Computed values

formula & symmetry & case & theory & remark & highest-frequency Γ mode without LO–TO splitting [cm^-1] \\
\hline
C12H4I4O2S4 & P-1 & at 3 GPa & r²SCAN+D3(BJ) & without LO-TO splitting & 3250 \\
Mg₂YNi₂ & I4/mmm & - & r2SCAN & without LO-TO splitting & 348 \\
SnGe₂ & P3̄m1 & - & r2SCAN & without LO-TO splitting & 274 \\
ordered Mg₀.₅Zn₀.₅Se₀.₅Te₀.₅ & R3m & - & PET-OMAD-S (machine-learned potential) & without LO-TO splitting & 268 \\
TbAgTe2 & P-421m & - & r²SCAN+rVV10 & without LO-TO splitting & 154 \\
rock-salt chromium monocarbide & - & -1% (001) biaxial strain & MACE-MPA-0 (machine-learned potential) & without LO-TO splitting & 267 \\
ordered BaScAgSe₀.₅S₂.₅ & Cm & - & PBEsol & without LO-TO splitting & 290 \\
Cs2K2Cd4AsP3 & Cm & at 2 GPa & HSE06 & without LO-TO splitting & 315 \\
ThTeF₂ & Pmmn & - & r2SCAN & without LO-TO splitting & 386 \\
LiHg₂BSe₄ & I4̄ & - & PET-MAD-S 1.6 (machine-learned potential) & without LO-TO splitting & 546 \\
NaO₂Cl & C2/c & - & r2SCAN & without LO-TO splitting & 842 \\
Fe(H₂PO₄)₂·2H₂O & P2₁/c & - & r²SCAN+U+rVV10 & without LO-TO splitting & 3384 \\
MoPd4 & R-3m & -1.5% biaxial strain in the (0001) plane & SevenNet-0 (machine-learned potential) & without LO-TO splitting & 226 \\
Al4N3As & R-3m & - & PBEsol & without LO-TO splitting & 752 \\
SrAuSn₂ & Cmcm & - & SevenNet-0 (machine-learned potential) & without LO-TO splitting & 161 \\
Nd3TaO7 & Cmcm & - & r2SCAN & has imaginary modes; without LO-TO splitting & 873 \\
C54 titanium digermanide & - & under uniaxial strain of -1% in the [001] direction & HSE06 & without LO-TO splitting & 334 \\
ZrMoSe₃Te & P3m1 & biaxially strained by +1% in the (0001) plane, cell otherwise fixed & rVV10 & without LO-TO splitting & 300 \\
WAl5 & R32 & - & EAM (force field) & doubtful: it relaxed to a cell whose proportions differ from the given one's by over 8%; without LO-TO splitting & 275 \\
AgTaWO6 & R3 & - & r2SCAN & without LO-TO splitting & 998 \\
ordered Zr₀.₅Ti₂.₅GaO & Amm2 & - & PBEsol & without LO-TO splitting & 519 \\
Sr₃SnGe₅P₆ & Cm & - & PET-OMat-S (machine-learned potential) & without LO-TO splitting & 279 \\
ordered CuAlSe₀.₅S₁.₅ & C2 & under uniaxial strain of +2% in the [010] direction, other dimensions fixed & r2SCAN & without LO-TO splitting & 424 \\
ordered Mg₀.₂Cd₀.₈Te & I4̄m2 & - & AM05 & without LO-TO splitting & 274 \\